crystal  symmetry  case  functional  remark  result  experiment
orthorhombic LaMoO3  Pnma  -  r2SCAN+U  -  volume 13 A^3/atom  -
hexagonal ordered Ba0.25Ca0.75Te  P6_3/mmc  -  r2SCAN+rVV10  -  average net Bader charge per Ba atom 1.37 e; average net Bader charge per Ca atom 1.48 e; average net Bader charge per Te atom -1.45 e  -
monoclinic Al2O3  C2/m  migration of the S interstitial, θ-phase, charge state -2  r2SCAN  -  E_mig along [0 1 0] 1.80 eV; upper-bound migration barrier for 2D percolation within the (2 0 1) plane 4.41 eV; upper bound on the 3D migration barrier 4.47 eV  -
hexagonal Ti3PtC2  P6_3/mmc  -  r2SCAN  -  400–700 nm absorption cross section per volume of a sphere in water in the small-particle limit 13 μm²/μm³; 700–1350 nm absorption cross section per volume of a sphere in water in the small-particle limit 5.3 μm²/μm³  -
orthorhombic Sr2MgBi2  Cmc2_1  temperature: 300  r2SCAN+rVV10  -  κL,c(300 K) from DFT (r2SCAN) + phonon BTE 1.41 W/m-K  -
B7NAs6  I-4m2  -  PET-OMat-S (machine-learned potential)  -  lowest optical phonon frequency at Γ (imaginary shown as negative) -381.9 1/cm  -
alpha-Ga2O3  R-3c  self-trapped hole  r2SCAN  -  self-trapping energy 0.56 eV; Et − Ev 1.81 eV; structural distortion energy ΔE_dist 1.25 eV  -
CaLa2VO6  P21/c  -  r2SCAN+U  -  phonon cutoff frequency 680 1/cm; arithmetic mean of the phonon frequencies 308 1/cm; TD derived from the average phonon frequency 590 K; largest gap in the phonon spectrum 20 1/cm; zero-point vibrational energy (ZPVE) 57.2 meV atom⁻¹; cv at 298 K 0.437 kJ/(kg K)  -
rhombohedral PbSnTe2 (10-14)  R-3m  -  band alignment in G0W0 (on r2SCAN's bands)  about 0.5 eV less on a face of like energy  surface G₀W₀ ionisation potential (IP) 4.89 eV; G0W0 electron affinity of the most stable surface 4.21 eV  -
cubic LiZr3Al2N  Fd-3m  -  r2SCAN  the magnetic order is undecided  net magnetic moment μ 0.1 Bohr magnetons per atom  -
monoclinic ordered InSn0.5Ge0.5Te2  P2/m  -  r2SCAN+rVV10+SOC  -  average DOS within approximately ±0.4 eV of the Fermi level 0.380 states/eV per atom  -
TeO2(101) (P4_12_12) covered by Ag(111) (Fm-3m)  -  -  r2SCAN+rVV10 with HSE06 band edges  this method failed a lab check: a barrier's change between two metals on one substrate  electron injection barrier 1.25 eV; hole injection barrier 2.87 eV  -
monoclinic LiCr5S8  Cm  -  r2SCAN  -  net magnetic moment μ 0.0 Bohr magnetons per atom  -
trigonal RbNpVCl6  P-31c  -  r2SCAN+U+rVV10  -  energy above the convex hull 82 meV atom⁻¹; theoretical density 3.44 g cm⁻³; formation energy per atom including spin-orbit coupling -2.051 eV/atom  -
cubic BaSi2  P4_332  electron transport  r2SCAN with spin–orbit coupling  The undoped crystal's own electrons and holes change the coefficient by 10 μV/K or more up to 10¹⁹ per cm³ at 300 K, up to 10²⁰ at 600 K and up to 10²¹ at 900 K, and the second set's often at heavier doping and lower temperature too. Those values, of which some even have their sign reversed, hang on the gap, and on giving electrons and holes the same relaxation time. r2SCAN usually makes a gap too narrow. HSE06 gives these bands a gap of 0.36 eV  thermopower S with 1e+18 carriers/cm³ at 600 K 130 uV/K; thermopower S with 1e+19 carriers/cm³ at 600 K 98 uV/K; thermopower S with 1e+20 carriers/cm³ at 600 K -179 uV/K; thermopower S with 1e+21 carriers/cm³ at 600 K -145 uV/K  -
monoclinic Co2P  Pm  -  r2SCAN  -  stiffness matrix element C11 355 GPa; stiffness matrix element C12 145 GPa; stiffness matrix element C13 198 GPa; stiffness matrix element C22 335 GPa; stiffness matrix element C23 144 GPa; stiffness matrix element C33 356 GPa  -
Cs2CeSnSe4  P2/m  -  r2SCAN+rVV10  -  energy above the convex hull 72 meV atom⁻¹; cohesive energy of the solid 3.94 eV/atom; theoretical density 5.20 g cm⁻³; formation energy per atom including spin-orbit coupling -1.421 eV/atom  -
MgTi8O16  P1  -  r2SCAN+U  -  hole eff. mass (21° from [1−10]) 3.7 m₀; mh at 22° to [100] 4.4 m₀  -
tetragonal Ag4Zn2Al  I4/mmm  -  mBEEF  doubtful: it includes the strain energy of another functional's geometry  formation energy from the elements 0.0 eV/atom  -
NaCl-type NaBr  -  -  HSE06+D3  -  TO phonon wavenumber at the Brillouin zone centre 155 1/cm  zone-centre TO phonon 132.7 cm⁻¹
SrMg2Al  Cmcm  -  r2SCAN  -  reflectivity for light of wavelength 450 nm 70 %; reflectivity for light of wavelength 550 nm 70 %; reflectivity for light of wavelength 633 nm 68 %; reflectivity for light of wavelength 650 nm 67 %  -
monoclinic ScZrSn2  P2/c  -  r2SCAN  -  main component Vzz of the EFG tensor at Sc -0.27 ×10²¹ V/m²; electric field gradient asymmetry η at the scandium nucleus 0.87; modulus of the scandium nuclear quadrupole coupling e²Qq/h 1.42 MHz; highest Sc NQR frequency 0.279 MHz; main component Vzz of the EFG tensor at Zr -1.24 ×10²¹ V/m²; electric field gradient asymmetry η at the zirconium nucleus 0.58  -
triclinic RbAg2TeBr8  P-1  -  r2SCAN+rVV10  -  mh* (4° from b) 1.6 m₀; hole effective mass at 23° from the a* axis 7.9 m₀; hole eff. mass (18° from [1−11]) 21 m₀  -
triclinic CsZrPS5  P-1  -  r2SCAN+rVV10  -  stiffness matrix element C45 -2.6 GPa; stiffness matrix element C46 1.3 GPa; stiffness matrix element C56 0.1 GPa  -
BaPrAlO4  Fmm2  -  r2SCAN  doubtful: the cell isn't fully relaxed  calculated band gap 0.0 eV  -
monoclinic Y3Co2Ge4  C2/m  -  r2SCAN  -  root mean square displacement (RMSD) of Y along the crystallographic a axis at 298 K 0.077 angstrom; u_rms(Y) along b at 298 K 0.079 angstrom; root-mean-square displacement of yttrium along the c axis at 298 K 0.073 angstrom; root mean square displacement (RMSD) of Co along the crystallographic a axis at 298 K 0.083 angstrom; u_rms(Co) along b at 298 K 0.072 angstrom; root-mean-square displacement of cobalt along the c axis at 298 K 0.079 angstrom  -
As2SO6(001) (P2_12_12) on a Ca2Ge(001) (Pnma) substrate  -  -  r2SCAN+rVV10 with HSE06 band edges  -  barrier height for holes going from the film to the substrate -2.80 eV; barrier height for electrons going from the substrate to the film 2.23 eV  -
orthorhombic Lu2WO6  P2_12_12_1  -  r2SCAN  -  frequency ω of the strongest infrared-active mode 440 1/cm; intensity of the strongest IR band 967 km/mol; total integrated IR intensity 9348 km/mol; max. polar LO freq. 853 1/cm  -
Zr3SSe3Te2  P3m1  -2.4% biaxial strain in the (0001) plane  vdW-DF-cx  -  calculated band gap 0.0 eV  -
SrPbSn2O6  P4/nbm  -  HSE06  -  calculated band gap 3.0 eV  -
CaAg2Ga3  P6/mmm  -  r2SCAN  -  reflectivity for light of wavelength 450 nm 60 %; reflectivity for light of wavelength 550 nm 51 %; reflectivity for light of wavelength 633 nm 65 %; reflectivity for light of wavelength 650 nm 68 %  -
hexagonal ScPo (11-20)  P6_3/mmc  8.0 Å film  HSE06  doubtful: this k-mesh is coarse for a metal  surface electron affinity 3.3 eV  -